Calculated properties

[r²SCAN] RuMg2Y2 in I4/mmm, tetragonal: logarithmic mean energy of the phonons that couple in r2SCAN = 15.7 meV, product of λ and the phonons' mean square energy in r2SCAN = 82 meV²